Q: What does PBE give for Pb2HfTiO6 (P4/mmm)?
A: The cell volume is 134.3 Å³ and the number of formula units Z is 1.

Task: estimate the r2SCAN result for Ba2AlO4 (I4/mmm).
Answer: cell volume (14 atoms) 204.9 Å³

Task: estimate the r²SCAN+rVV10 result for Cs2AgSbBr6 double perovskite (Fm-3m).
Answer: cell volume 1380 Å³, number of atoms in the cell 40 and volume per atom 34.49 Å³

Task: estimate the r²SCAN+rVV10 result for Tl3CdF5 (P4/nmm).
Answer: cell volume (Z = 2) 333.0 Å³

Task: estimate the r2SCAN result for ZrTaSi (I4/mmm).
Answer: cell volume (12 atoms) 217.8 Å³ and volume per atom 18.15 Å³

Task: estimate the HISS result for ordered Ga2.5Al0.5N2As (P3m1).
Answer: cell volume (12 atoms) 170.8 Å³

Task: estimate the r²SCAN+rVV10 result for Sc2TeSe2 (Imm2).
Answer: cell volume (Z = 2) 257.0 Å³ and volume per atom 25.70 Å³

Task: estimate the BEEF-vdW result for Fe2CrO3F3 (P-1).
Answer: cell volume 426.6 Å³ and number of atoms in the cell 36

Task: estimate the r2SCAN result for Pr2Ni (C2/m).
Answer: cell volume (12 atoms) 327.1 Å³

Q: What does r²SCAN+rVV10 give for CuPS (Pnma)?
A: The cell volume is 205.2 Å³, the number of formula units Z is 4 and the volume per atom is 17.10 Å³.

Q: What does CHGNet 0.3.0 (machine-learned potential) give for Cu (I4/mmm)?
A: The cell volume (2 atoms) is 23.81 Å³.

Task: estimate the PET-MAD-S 1.6 (machine-learned potential) result for Ge5Se4Te (I4/mmm).
Answer: cell volume 466.2 Å³, number of formula units Z 2 and volume per atom 23.31 Å³

Q: What does r2SCAN give for Ba3GaSiH5 (R3m)?
A: The cell volume (hexagonal axes) is 622.2 Å³ and the number of atoms in the cell is 30.

Task: estimate the PET-OMAD-S (machine-learned potential) result for Ta2W3Ge (Cmmm).
Answer: cell volume 192.0 Å³ and number of formula units Z 2

Q: What does r²SCAN+rVV10 give for NaBaHgAs (F-43m)?
A: The cell volume is 457.1 Å³ and the number of formula units Z is 4.

Q: What does SevenNet-l3i5 (machine-learned potential) give for FeCo5 (P-3m1)?
A: The cell volume (6 atoms) is 63.59 Å³ and the volume per atom is 10.60 Å³.

Task: estimate the PBEsol result for CdCu3O4 (P3m1).
Answer: cell volume (Z = 1) 97.65 Å³ and volume per atom 12.21 Å³

Task: estimate the PBEsol result for Mg2Ir3Zn (P63/mmc).
Answer: cell volume 189.8 Å³, number of atoms in the cell 12 and volume per atom 15.82 Å³

Q: What does r²SCAN+rVV10 give for Mg3MnSe4 (P-43m)?
A: The cell volume (Z = 1) is 206.2 Å³ and the volume per atom is 25.78 Å³.

Task: estimate the LDA result for V2Cu (I4/mmm).
Answer: cell volume (6 atoms) 73.62 Å³

Task: estimate the RPBE result for bcc In.
Answer: cell volume (2 atoms) 56.84 Å³

Task: estimate the PET-OMat-S (machine-learned potential) result for Ag2CoAl (Fm-3m).
Answer: cell volume 242.3 Å³, number of atoms in the cell 16 and volume per atom 15.15 Å³

Task: estimate the PBEsol result for TiV2MoO6 (R3).
Answer: cell volume (hexagonal axes) 297.0 Å³ and number of formula units Z 3

Task: estimate the PBE result for Hg5Cd2Se2I10 (Amm2).
Answer: cell volume 2847 Å³, number of formula units Z 2 and volume per atom 74.91 Å³

Task: estimate the PET-MAD-S 1.6 (machine-learned potential) result for MgZnSe2 (P3m1).
Answer: cell volume 98.18 Å³ and number of formula units Z 1

Q: What does r²SCAN+rVV10 give for Al6As4S3 (Cmc21)?
A: The cell volume is 1184 Å³ and the number of atoms in the cell is 52.

Q: What does rev-vdW-DF2 give for TiSn2S6 (R-3)?
A: The cell volume (hexagonal axes, 27 atoms) is 593.0 Å³.

Task: estimate the r2SCAN result for Hf2Ni (I4/mcm).
Answer: cell volume (Z = 4) 211.6 Å³

Q: What does HSE06 give for HgTiO3 (R-3c)?
A: The cell volume (hexagonal axes) is 339.0 Å³ and the number of formula units Z is 6.

Task: estimate the r²SCAN+rVV10 result for MgAl2S4 (R-3m).
Answer: cell volume (hexagonal axes) 430.5 Å³ and number of atoms in the cell 21

Task: estimate the rVV10 result for C5H12O4 (I-4).
Answer: cell volume (Z = 2) 307.7 Å³

Q: What does GAM give for Co8RhPt (P4/m)?
A: The cell volume (10 atoms) is 120.7 Å³.